First-principles data

[HISS] FeB-type HfSi (Pnma): unit cell volume = 134.5 Å³, number of atoms in the cell = 8, volume per atom = 16.81 Å³
[PBE] KTlBr2 (P-3m1): unit cell volume (4 atoms) = 153.0 Å³
[PBEsol] Mg4ZrTiO8 (P-1): cell volume V (14 atoms) = 171.1 Å³
[vdW-DF-C09] SbGaSeTe2 (R3m): cell volume V (hexagonal axes, Z = 3) = 413.3 Å³
[MACE-MPA-0 (machine-learned potential)] RbLi2Sb (Fm-3m, cubic): cell volume V (Z = 4) = 400.7 Å³, volume per atom = 25.04 Å³
[PBEsol] PdNi3Ge4 (Pm, monoclinic): cell volume V (8 atoms) = 110.6 Å³
[PBE] orthorhombic NiGe (Pnma, orthorhombic): unit-cell volume (Z = 4) = 109.7 Å³
[r2SCAN] SrLaCu (Pmma, orthorhombic): volume of the unit cell = 214.1 Å³, number of atoms in the cell = 6, volume per atom = 35.68 Å³
[r2SCAN] PbHgSSe (P4/mmm, tetragonal): unit cell volume = 100.7 Å³, number of formula units Z = 1
[SevenNet-0 (machine-learned potential)] Zn3TlInSe6 (R3): conventional cell volume (hexagonal axes, Z = 3) = 892.0 Å³
[r2SCAN] MoSi2-type Au2Al: unit cell volume = 98.20 Å³, number of formula units Z = 2, volume per atom = 16.37 Å³
[PET-OMat-S (machine-learned potential)] Rh2Co (P-3m1): volume of the conventional unit cell (Z = 2) = 79.11 Å³
[PET-OMAD-S (machine-learned potential)] CdInPSe (R3m): unit cell volume (hexagonal axes) = 320.2 Å³, number of formula units Z = 3
[PET-MAD-S 1.6+D3(BJ) (machine-learned potential)] 2H-SnS2: conventional cell volume = 68.65 Å³, number of atoms in the cell = 3
[PBEsol] L21 VFe2Ga: unit cell volume (16 atoms) = 179.8 Å³
[PBEsol] Sn4CdSe5 (I4/m, tetragonal): volume of the conventional unit cell (Z = 2) = 513.3 Å³, volume per atom = 25.66 Å³